Simulation summary

## Pd2AuAgSn (space group P3m1)
r²SCAN results
electronic density of states near the Fermi level (within about 0.2 eV): 0.392 states/eV per atom
intraband plasma frequency ωp (isotropic average): 6.296 eV
Drude ħω_p (ab-plane component): 6.735 eV
Drude ħω_p (c-axis component): 5.310 eV
ρ × λ (directional average): 11.11 10⁻¹⁶ Ω m²
resistivity–mean free path product in the basal plane: 9.980 10⁻¹⁶ Ω m²

## SrZrN2 (space group R-3m), spin-restricted
r²SCAN results
bulk modulus B0: 162 GPa